## C7H4Br2O [P2_1/m]
HSE06+D3(BJ) results
unit-cell volume (Z = 2): 359.9 Å³

## NbMo3S8 [P-6m2]
PBE+D3(BJ) results
unit cell volume: 210.7 Å³
number of formula units Z: 1

## Ga2AlAs3 [I-4m2]
PET-OMat-S (machine-learned potential) results
volume of the unit cell: 284.7 Å³
number of atoms in the cell: 12

## SiSn [Fm-3m]
PET-OMAD-S (machine-learned potential) results
cell volume V: 173.2 Å³
number of atoms in the cell: 8

## TiGe [Pnma]
DFT (LDA) results
volume of the conventional unit cell (Z = 4): 121.7 Å³

## Ru2PSb [Pmn21]
PET-OMAD-S (machine-learned potential) results
unit cell volume: 122.1 Å³
number of formula units Z: 2

## K6PbSe4 [P6_3mc]
r2SCAN+rVV10 results
unit cell volume: 769.1 Å³
number of atoms in the cell: 22
volume per atom: 34.96 Å³

## ScMgIrZn [F-43m]
DFT-r2SCAN results
unit cell volume (Z = 4): 263.0 Å³